First-principles data

| Crystal | Space group | Functional | Bulk modulus B [GPa] |
|---|---|---|---|
| CaRh2CuB | P4/mmm | DFT (r2SCAN) | 149 |
| tetragonal Sr5Si3F | I4/mcm | DFT (r2SCAN) | 39 |
| monoclinic potassium magnesium phosphate | P2_1/c | DFT (r2SCAN) | 51 |
| tetragonal La2Co3RuSi4 | P-4m2 | DFT (r2SCAN) | 116 |